Computed values

We ran r²SCAN+rVV10 with HSE06 band edges on cubic K₃Sb and found that its n-type pinning energy below the conduction band minimum is 0.42 eV. When Hf3Co2RhAl3 [P-62m] is calculated with r2SCAN, the mean atomic volume is 15.9 Å3/atom. When Na4UHf3S8 [R-3m] is calculated with HSE06, the theoretical energy band gap is 0.00 eV. We ran r²SCAN+U on Ba₂Nd₂Co₄O₁₁ [P2/m] and found that its elastic modulus c44 is 93.9 GPa, its elastic modulus c55 is 67.8 GPa, its elastic modulus c66 is 75.9 GPa, its elastic modulus c15 is -0.6 GPa, its elastic modulus c25 is -0.8 GPa and its elastic modulus c35 is -0.2 GPa. We ran rev-vdW-DF2 on Mo₃ReS₆Se₂ [Pmm2] and found that its electronic DOS in a window of about ±0.4 eV centered on the Fermi energy is 0.276 states/eV per atom. When Sr₄Nb₂O₉ [P1] is calculated with r²SCAN shifted to the HSE06 gap, the refractive index in the long-wavelength limit is 1.90, the ε∞ is 3.60, the index of refraction at 589 nm is 1.93, the Δn (long-wavelength limit) is 0.041, the birefringence at a wavelength of 589 nm is 0.046 and the Abbe coefficient is 34. When K2VOF5 [Cm] is calculated with HSE06, the theoretical lowest direct bandgap is 4.98 eV and the theoretical SOC-corrected band gap is 4.96 eV. When ZnInGaTe₄ [I4̄] is calculated with PBEsol (remark: doubtful), the electron effective mass is 0.09 m_e. When Li_Mg in clinoenstatite (MgSiO₃) (site 4e at 0.24 0.01 0.46) is calculated with r²SCAN with HSE06 band edges (remark: further charges may be stable), the transition level ε(0/1−) measured from the VBM is 2.06 eV and the transition level ε(0/1−) measured down from the CBM is 4.66 eV. When ZrS₂ [R3̄m] (+2% biaxial strain in the (0001) plane) is calculated with PBE0, the theoretical Eg^dir is 2.958 eV. When CaSeO₃ [P2₁] is calculated with r2SCAN, the mean Bader basin volume V_Bader of Ca is 12.1 Å³, the mean Bader basin volume V_Bader of Se is 19.3 Å³ and the mean Bader basin volume V_Bader of O is 16.3 Å³. When LaAu₂O₄ [C2/c] is calculated with r2SCAN, the vibrational contribution to the free energy at 50 K is 52 meV per atom, the vibrational contribution to the free energy at 100 K is 49 meV per atom, the vibrational contribution to the free energy at 200 K is 35 meV per atom, the vibrational contribution to the free energy at 298 K is 13 meV per atom, the vibrational contribution to the free energy at 600 K is -94 meV per atom and the vibrational contribution to the free energy at 1000 K is -294 meV per atom. When BaCoZnGa2 [P4/mmm] is calculated with r2SCAN, the mean Bader basin volume V_Bader of Ba is 25.9 Å³, the mean Bader basin volume V_Bader of Co is 15.7 Å³, the mean Bader basin volume V_Bader of Zn is 19.5 Å³ and the mean Bader basin volume V_Bader of Ga is 21.3 Å³. We ran r2SCAN on Zr4CoIr [I422] and found that its absolute value of the spin moment μS at the Co site (SOC included) is 0.91 Bohr magnetons. We ran r2SCAN on Ac₂MnN₄ [P2₁/m] and found that its Mn 3d orbital occupancy per atom is 5.0, its occupied Mn 3d band centre relative to EF is -4.69 eV, its Ac 6d orbital occupancy per atom is 1.2, its occupied Ac 6d band centre relative to EF is -3.58 eV, its Ac 5f orbital occupancy per atom is 0.4 and its occupied Ac 5f band centre relative to EF is -3.06 eV. When Ti₈Cu₃Ag [P4/mmm] is calculated with r2SCAN, the modulus of rigidity is 57.7 GPa, the elastic modulus (E) is 151 GPa, the Poisson's ratio is 0.31, the calculated density is 6.02 g cm⁻³, the hydrostatic bulk modulus is 130 GPa and the universal anisotropic index is 1.2. We ran r2SCAN on Ni₂TiAl [Fm3̄m] and found that its mean atomic volume is 12.5 Å3/atom. We ran r²SCAN+rVV10 with HSE06 band edges on V_H in C₂₁H₁₄BrClN₂ [P1̄] (site 2i at 0.3 0.9 0.09, in equilibrium with the phases into which the crystal would decompose) (remark: further charges may be stable) and found that its charge-state +1 formation energy (EF at the VB maximum) is 1.75 eV, its charge-state 0 formation energy (EF at the VB maximum) is 2.31 eV and its charge-state -1 formation energy (EF at the VB maximum) is 5.52 eV. We ran r²SCAN+rVV10 on CsAgZrTe₃(102̄) [P2₁/m] and found that its surface energy per unit area is 0.38 J m⁻². We ran HSE06 with spin–orbit coupling on electron carriers in K₄CdAs₂ [R3̄m] and found that its Seebeck coefficient at 900 K and a carrier concentration of 1e+18 cm⁻³ is -464 uV/K, its Seebeck coefficient at 900 K and a carrier concentration of 1e+19 cm⁻³ is -271 uV/K and its Seebeck coefficient at 900 K and a carrier concentration of 1e+20 cm⁻³ is -108 uV/K. When Y₂Mo₂C₃ [C2/m] is calculated with r2SCAN, the heat of formation is -0.45 eV per atom. When TaRh₂ [Cmmm] (+1.5% biaxial strain in the (100) plane, other dimensions held) is calculated with r2SCAN, the mean nearest-neighbor separation is 2.716 Å, the minimum distance from Rh to its nearest neighbors is 2.692 Å and the longest Rh bond length in the first coordination shell is 2.924 Å. We ran LDA on Ir₄P₄Te₃S [R3] and found that its mean atomic volume is 17.4 Å3/atom. When Ba₃Pt₂(112̄0) [R3̄] is calculated with r²SCAN+rVV10, the surface energy per unit area is 0.58 J m⁻². We ran r2SCAN on Ti₂ReIn(111) [Fm3̄m] and found that its electron work function is 4.24 eV. We ran r²SCAN+rVV10 with HSE06 band edges on Hᵢ in CsCuS₄ [P2₁2₁2₁] and found that its number of unpaired spins in charge state +1 is 0.00, its number of unpaired spins in charge state 0 is 1 and its number of unpaired spins in charge state -1 is 0.00. When La₂PdGe₃ [Imm2] is calculated with r2SCAN, the La 5d orbital occupancy per atom is 2.0, the occupied La 5d band centre relative to EF is -2.36 eV, the La 4f orbital occupancy per atom is 0.2, the occupied La 4f band centre relative to EF is -1.72 eV, the Pd 4d orbital occupancy per atom is 9.3 and the occupied Pd 4d band centre relative to EF is -3.50 eV. We ran r2SCAN on VCoIrGa [F4̄3m] and found that its m(V) is 0.42 Bohr magnetons, its m(Co) is 1.63 Bohr magnetons and its m(Ir) is 0.07 Bohr magnetons. When Pt substituting for Ag in Rb2AgBr3 [Pnma] (1 in 8) is calculated with r²SCAN+rVV10 (remark: doubtful: it includes the strain energy of another functional's geometry), the substitution energy is 2.69 eV. We ran DD-r²SCANH on Al₂(N₃)₃N [R3̄m] and found that its theoretical energy band gap is 5.74 eV. When V₃WS₆ [P6₃22] is calculated with HSE06, the theoretical energy band gap is 0.62 eV. We ran r2SCAN on NpSi₃ [Pm3̄m] and found that its Np 6d contribution to N(EF) in states per eV per Np atom is 0.14, its Np 5f contribution to N(EF) in states per eV per Np atom is 1.39 and its Si 3p contribution to N(EF) in states per eV per Si atom is 0.10.